DFT results

According to r2SCAN, AgBe3Cu5Re (P4mm) has a net moment of 0.00 μB/formula unit.